Simulation summary

Ag1 Au1 Cd2 Cs2 Se4 (C2/m, #12) | SevenNet-0 (machine-learned potential) | unit cell volume 666.7 Å³ | number of atoms in the cell 20 | volume per atom 33.33 Å³
LiOH (P1) | r2SCAN+rVV10 | unit cell volume (Z = 5) 114.0 Å³